Calculated properties

formula, space group, theory, Tc assuming an effective Coulomb repulsion μ* of 0.10 [K], Tc assuming an effective Coulomb repulsion μ* of 0.16 [K]
Ti7TaN8, Fm-3m, PBEsol + SOC, 17, 10
BaMg2Si2, I4/mmm, DFT-r2SCAN, 0.00, 0.00